Computed values

1. orthorhombic iron tetraboride, B diffusion via vacancies, path: the easiest that leads in all three directions: r²SCAN on a learned potential's paths migration barrier E_m for 3D percolation 1.41 eV